Calculated properties

[r2SCAN meta-GGA] CrNpS₆Sr₂ (P2₁/c, no. 14): atomic volume = 22.9 Å³/atom
[r2SCAN meta-GGA] AuTa₄ (Fmmm, no. 69): atomic volume = 17.8 Å³/atom